First-principles data

DFT-r2SCAN gives rhombohedral Rb4MgP2 (R-3m) a D_calc of 2.466 g/cm^3, an average nearest-neighbor distance ⟨d_NN⟩ of 3.004 Å, an a-axis length of 6.004 Å, a lattice parameter c of 27.70 Å and an avg. NN distance at the Mg site (2 neighbors) of 2.383 Å.